{"formula": "rhombohedral HfSiC₂", "sg": "R3m", "case": "uniaxially strained by +2% along [0001], zero transverse strain", "xc": "HSE06@PBE", "theoretical band gap [eV]": 2.0}
{"formula": "trigonal potassium silver scandium oxide (KAgSc₂O₄)", "sg": "P3̄m1", "xc": "an optimally tuned hybrid (PBE-based)", "tuned amount of Fock exchange in the short range [%]": 27.0, "spread of the Wannier function used for tuning [Å²]": 1.20}